Simulation summary

According to r²SCAN, Pt5Ru in P4/mmm has a bulk elastic modulus of 283 GPa. According to HSEsol, TiBr2I2 in Cmmm has a theoretical bandgap of 1.1 eV. According to r2SCAN+U, V3Ra2HP6O22 in P-1 has an E above hull of 0.0 meV atom⁻¹, a mass per unit volume of 4.26 g/cm^3 and a formation energy with SOC of -2.679 eV atom⁻¹. At the r²SCAN level, GaN(0001) covered by YC2 shows a specific interface energy γi of 0.51 J m⁻². Experimentally, Cs2S (Pnma) has a density of 4.19 g/cm³ (direct density measurement) and a bulk modulus of 6.7 GPa. According to r2SCAN+rVV10, Cs2S in P63/mmc has a G-modulus of 9.2 GPa, a Young's modulus E of 24.1 GPa, a Poisson coefficient of 0.31, a mass per unit volume of 4.47 g/cm^3, a bulk modulus of 20.1 GPa and a universal anisotropy of 1.1. According to r²SCAN, Ba2LaBiO6 in R-3 has a Froehlich coupling parameter of the electron polaron of 2.39, a polaron binding energy E_pol (electron) of 120 meV, a conduction-band polaron mass of 0.87 m_0 and an effective longitudinal optical phonon frequency of 49 meV. At the r2SCAN with HSE06's shift level, amorphous Te0.65Sb0.23Ge0.06In0.06 (remark: a learned potential made the glass) shows a refractive index at 1550 nm of 4.800. At the r2SCAN+rVV10 level, AsSeF in Pmn21 shows a theoretical bandgap of 2.0 eV.